With r2SCAN+U, we obtain for Na2CdUCl8 (P2/m, no. 10) a site moments (U) of 1.88 μB.